r2SCAN+D4 predicts that titanium pyroarsenate (C2, #5) has a net magnetic moment of 0.00 μB/formula unit. r2SCAN meta-GGA gives Sc$_{2}$Zr$_{3}$Fe$_{2}$ (C2/m, #12) a magnetic moment of 0.00 μB per formula unit. rev-vdW-DF2 gives AlSbB$_{2}$O$_{6}$ (C2/c, #15) a magnetic moment per formula unit of 0.00 μB. r2SCAN meta-GGA gives Nb$_{3}$Fe$_{3}$C (Fd-3m, #227) a net magnetic moment of 6.14 μB per formula unit. r2SCAN meta-GGA gives Ni$_{4}$Mn$_{4}$Ti$_{7}$TaO$_{24}$ (R3, #146) (remark: the magnetic order is undecided) a magnetic moment of 3.00 μB per formula unit. r2SCAN meta-GGA gives MnCoIrSi (F-43m, #216) a net moment of 5.0 μB/formula unit. r2SCAN+rVV10 predicts that La$_{4}$Ru$_{2}$Cl (R-3m, #166) has a magnetic moment of 0.00 μB/formula unit. r2SCAN meta-GGA predicts that MgSi2O5 (Cmme) has a total magnetization of 0.00 μB per formula unit.